Simulation summary

Crystal & Space group & Method & Remark & Result \\
\hline
K2Y2Se3S & Cm & DFT-PBEsol & doubtful: it relaxed to a cell whose proportions differ from the given one's by over 8% & unit cell volume 444.0 Å³; number of formula units Z 2 \\
H6K2PbRu & #225 & r²SCAN+rVV10 & - & unit cell volume 518.8 Å³; number of formula units Z 4 \\
Cu2IrNi2 & #44 & DFT-r2SCAN & - & cell volume V 118.3 Å³; number of formula units Z 2 \\
rock-salt LaN & Fm-3m & MS-B86bl & - & unit cell volume 149.0 Å³; number of formula units Z 4 \\
Fe8Sc4V2Zr & #88 & DFT-r2SCAN & - & unit cell volume 918.0 Å³; number of atoms in the cell 60; volume per atom 15.30 Å³ \\
F5RhZn & #15 & DFT-r2SCAN & - & cell volume V 343.0 Å³; number of formula units Z 4 \\
MgRh2Si2Zn3 & #156 & DFT-r2SCAN & - & volume of the conventional unit cell (8 atoms) 119.3 Å³ \\
CdMg3S4 & #215 & TM & - & unit-cell volume 184.0 Å³; number of formula units Z 1; volume per atom 23.00 Å³ \\
β-MoNi4 & - & DFT-r2SCAN & - & volume of the unit cell 113.0 Å³; number of atoms in the cell 10 \\
InN4Y3 & #65 & DFT-r2SCAN & - & unit-cell volume (Z = 2) 226.9 Å³ \\
HfSe2SnTe2 & #6 & r²SCAN+D3(BJ) & - & conventional cell volume 177.1 Å³; number of formula units Z 1 \\
AgCuGa2Se4 & #39 & DFT-PBEsol & - & unit cell volume (Z = 4) 737.8 Å³ \\
Hg2Se2TeZn & #119 & DFT-r2SCAN & - & unit-cell volume 347.5 Å³; number of atoms in the cell 12 \\
GaNaO6Si2 & #15 & DFT-r2SCAN & - & unit cell volume (Z = 4) 418.0 Å³; volume per atom 10.45 Å³ \\
Hf6NiSb2 & #189 & PET-OMat-S (machine-learned potential) & - & unit cell volume 187.0 Å³; number of formula units Z 1; volume per atom 20.78 Å³ \\
Ag2DyO4Tb & #164 & DFT-r2SCAN & - & unit-cell volume 132.9 Å³; number of formula units Z 1 \\